DFT results

- monoclinic Cd2Zn2Se3Te (C2), +0.5% biaxial strain in the (001) plane: B1WC calculated minimum direct band gap 1.541 eV